Calculated properties

Crystal & Space group & Theory & Strongest IR peak position [1/cm] & IR intensity of the most intense mode [km/mol] & ΣI_IR [km/mol] & Wavenumber of the highest-lying longitudinal polar phonon [1/cm] \\
\hline
Nb3SBr7 & P3m1 & r²SCAN+rVV10 and r²SCAN & 187 & 411 & 928 & 438 \\
C4H6CoO6 & P21/c & r²SCAN+U+rVV10 and HSE06 & 3163 & 4532 & 10617 & 3260 \\
PbC$_{10}$N$_2$H$_8$Br$_2$ & C2/m & r²SCAN+rVV10 and r²SCAN & 1633 & 332 & 1902 & 3198 \\
Nd$_3$NS$_3$ & Pnma & r²SCAN & 188 & 1143 & 5978 & 576 \\
BaMnFeF$_7$ & P2$_1$/c & r²SCAN+U and HSE06 & 474 & 361 & 2773 & 563 \\
Sn$_2$GeF$_6$ & P-1 & r²SCAN & 360 & 619 & 3565 & 555 \\
Mn(SO4)2 & C2/m & r²SCAN+U+rVV10 and HSE06 & 992 & 3097 & 8806 & 1377 \\
CdIn$_4$P$_4$S & R3m & r²SCAN+rVV10 and r²SCAN & 305 & 1295 & 3770 & 345 \\
CsAuCl$_4$ & C2/c & r²SCAN+rVV10 and r²SCAN & 349 & 122 & 328 & 362 \\
BaVO2(PO4) & P21/c & r²SCAN & 913 & 1187 & 7644 & 1153 \\
CrSnMoO$_6$ & P4$_2$nm & r²SCAN+U and HSE06 & 437 & 3055 & 11436 & 785 \\
Na$_5$TbMo$_4$O$_{16}$ & I4$_1$/a & r²SCAN & 769 & 4770 & 15002 & 950 \\
CaSiO$_3$ & Imma & r²SCAN & 416 & 1045 & 5138 & 895 \\
Cu$_3$Mg$_2$SbO$_6$ & R-3c & r²SCAN & 651 & 2022 & 5733 & 774 \\
InSe$_2$ & C2/m & r²SCAN+rVV10 and r²SCAN & 154 & 232 & 532 & 215 \\
CaWON2 & P1 & r²SCAN & 742 & 1574 & 12617 & 1074 \\
CaCu3Cr2Sb2O12 & Pn-3 & r²SCAN+U and HSE06 & 527 & 5176 & 14477 & 748 \\
RbC$_2$N$_7$O$_6$ & P-1 & r²SCAN & 1643 & 665 & 2915 & 1667 \\
Ba2InMoO6 & I4/mmm & r²SCAN+U and HSE06 & 549 & 2980 & 11669 & 766 \\
BaSn(BO$_3$)$_2$ & R-3 & r²SCAN & 1239 & 5769 & 8237 & 1383 \\
Sr2MgZrS5 & Cmc21 & r²SCAN & 221 & 1131 & 4946 & 433 \\
Na2SnTeO6 & P21/c & r²SCAN & 688 & 1244 & 6912 & 814 \\
Bi2NiAlO6 & R3 & r²SCAN+U and HSE06 & 293 & 1203 & 9009 & 650 \\
CaAu$_2$F$_8$ & P4/mcc & r²SCAN & 578 & 662 & 2197 & 642 \\